DFT results

Cs$_2$KRuC$_6$N$_6$ (Fm$\bar{3}$m, no. 225) by DFT (PBEsol) (remark: another spin order may be lower) => total spin moment 1.00 μB per formula unit
Heusler Ni2ZrGa (Fm-3m) by DFT (PBE) => total spin moment 0.00 μB per formula unit
HfAs$_2$O$_7$ (Pa$\bar{3}$, no. 205) by DFT (r2SCAN) => total spin moment 0.00 μB per formula unit
NaRuAs (sodium ruthenium arsenide) (P2$_1$/c, no. 14) by DFT (r2SCAN) => total spin moment 0.00 μB per formula unit
Mn-Co-Ni compound Mn$_4$Co$_3$Ni (P4/mmm, no. 123) by LDA (VWN) => total spin moment 16.59 μB per formula unit
Li$_2$Ca$_2$Ta$_3$O$_{10}$ (lithium calcium tantalum oxide) (I4/mmm, no. 139) by DFT (r2SCAN) => total spin moment 0.00 μB per formula unit
CrPd$_{14}$As (chromium palladium arsenide) (Amm2, no. 38) by DFT (r2SCAN) => total spin moment 2.35 μB per formula unit
La-Co-Cu compound LaCo$_2$Cu$_3$ (P6/mmm, no. 191) by DFT (r2SCAN) => total spin moment 0.00 μB per formula unit